Calculated properties

At the DFT (PBE) level, Pt2NiAl (#123) shows a bulk elastic modulus of 208 GPa. At the r2SCAN meta-GGA level, MnPbAs (P4/nmm) shows a crystallographic density Dx of 7.94 g cm⁻³, an E_coh of 3.16 eV/atom and a N(EF) of 0.348 per eV per atom. At the PET-MAD-S 1.6 (machine-learned potential) level, ordered Mg0.5Zn0.5O (#160) (+0.75% equibiaxial strain in (0001)) shows a softest optical mode frequency at q = 0 (negative if unstable) of 123.8 cm^-1. At the r²SCAN+rVV10 level, Fr2CeI4Br2 (#139) shows a V/N of 44 Å3/atom. According to r²SCAN+U, CoFeF6 (#10) has a heat of formation of -2.4 eV/atom. At the r²SCAN+rVV10 level, bismuth antimonide (BiSb) (#225) shows a solar absorption efficiency of a flat surface of 4 %, a localised surface plasmon Q factor (−ε1/ε2) for 532 nm light of 12.20, a reflectance (532 nm) of 97 % and a daylight transmittance at a film thickness of 10 nm of 23 %. At the DFT (PBE) level, RbGa3S5 (I212121) shows a crystallographic density Dx of 3.44 g cm⁻³, a formation energy ΔEcp relative to the most competing phases of 34 meV atom⁻¹ and an E_coh of 3.50 eV/atom. According to r2SCAN meta-GGA, Cs2NaAsO4 (P21/m) has a static εr of 8. According to the Bethe-Salpeter equation (on r²SCAN's bands), tungstyl chloride (WO2Cl2) (#42) has a BSE binding energy of the lowest singlet exciton of 0.956 eV, an energy of the first bright exciton relative to the lowest singlet exciton of 268 meV, a total oscillator strength of the lowest bright exciton of 0.17 per nm³, an oscillator strength f of the lowest-energy bright exciton, maximized over light polarization of 0.5 per nm³ and an exciton singlet–triplet splitting of 340.9 meV. According to r²SCAN+rVV10, HgRuBr2F4 (#12) has a crystallographic density Dx of 6.32 g cm⁻³, a formation energy ΔEcp relative to the most competing phases of 4 meV atom⁻¹ and an E_coh of 3.16 eV/atom. According to PBE+D3(BJ), a sheet of As (Cmce) (3 layers) has an energy of cleavage of 0.7 J/m^2. According to r2SCAN meta-GGA, ordered Cs0.2K0.8F (#87) has a heat of formation of -2.9 eV/atom. According to DFT (PBEsol), CoNiSi4 (#59) has a lattice parameter a of 3.766 Å, a unit cell dimension b of 5.341 Å and a lattice constant c of 7.544 Å. At the DFT (PBE) level, diamond cubic elemental silicon (#227) shows a calculated direct gap Eg,dir of 2.557 eV. Experimentally, it has a smallest direct gap of 3.4 eV (diamond, approximate). At the r2SCAN meta-GGA level, elemental gallium (Ga) (#225) shows a crystallographic density Dx of 6.44 g cm⁻³, an E_coh of 2.69 eV/atom and a N(EF) of 0.379 per eV per atom. Experiment gives Ga (Cmce) a cohesive energy of 2.87 eV per atom (heat of atomization). Experiment gives Ga (face-centred orthorhombic, Cmce) a density of 5.91 g/cm³ (293 K). At the r2SCAN meta-GGA level, HfSiC2 (#160) (same cell size and shape as TiSiC2) shows a ⟨dNN⟩ of 1.895 Å and a ⟨d⟩ from the Hf site to its 4 NNs of 2.058 Å. At the r2SCAN meta-GGA level, SrIrPb3 (#107) shows a magnetization M of 0.0 Bohr magnetons per atom. At the DFT (PBE) level, Mg2Zr5O12 (#1) shows a heat of formation of -3.2 eV/atom. According to WC, HYO2 (#31) has a calculated direct gap Eg,dir of 5.061 eV. At the DFT (PBE) level, AgNiCrF6 (#146) shows a heat of formation of -1.9 eV/atom. According to r²SCAN+U, Ni3HfB2O8 (P21/c) has a magnetization M of 0.0 Bohr magnetons per atom. According to SevenNet-0+D3(BJ) (machine-learned potential), a two-dimensional structure of platinum(IV) selenide (PtSe2) (2L, parallel, top-layer Se over bottom-layer Pt) has a bilayer E_bind per unit area of 0.625 J/m^2. At the r²SCAN+rVV10 level, silver(I) hexafluorophosphate (AgPF6) (#148) shows a heat of formation of -2.5 eV/atom. According to r2SCAN meta-GGA, Ti3Nb7Ge6 (P-62m) (remark: the magnetic order is undecided) has a maximum local moment m_max of 0.35 μB, a saturation magnetization of 0.10 T, a spin polarization ratio at the Fermi energy (absolute value) of 10 % and an energy of the lowest non-ferromagnetic order relative to the ferromagnetic state of 1 meV per magnetic atom. According to DFT-LDA, cubic perovskite CsCdF3 (Pm-3m) (-1% biaxial strain in the (001) plane) has a ΔE vs. the undeformed cell of 1.682 meV atom⁻¹ and an average in-plane stress (σxx + σyy)/2 (tensile > 0) of -1.669 GPa. At the r2SCAN meta-GGA level, ReTcZn (I4mm) shows a magnetization M of 0.0 Bohr magnetons per atom. At the DFT (PBEsol) level, RuMo (#166) shows a crystallographic density Dx of 11.39 g cm⁻³, a ⟨dNN⟩ of 2.728 Å, a lattice parameter a of 2.728 Å, a lattice constant c of 13.37 Å and a ⟨d⟩ from the Mo site to its 12 NNs of 2.728 Å. At the r²SCAN+D4 level, oxovanadium(IV) hydroxide (VO(OH)2) (#15) shows a V/N of 8 Å3/atom. At the r2SCAN meta-GGA level, ordered Sn0.5Ge0.25Si0.25 (#115) (+2.4% equibiaxial strain in (001)) shows a V/N of 29 Å3/atom. At the r2SCAN meta-GGA level, ZnSe (Fm-3m) shows a lowest plasma energy ħω_p over all polarisations of 2.37 eV and a solar absorption efficiency of a flat surface of 70 %. According to HSE06 hybrid DFT, MgZnGe2As4 (#82) has a calculated energy band gap of 1.2 eV. At the MS2 level, Y2MgB6 (#166) (remark: doubtful: it includes the strain energy of another functional's geometry) shows a heat of formation of -0.4 eV/atom.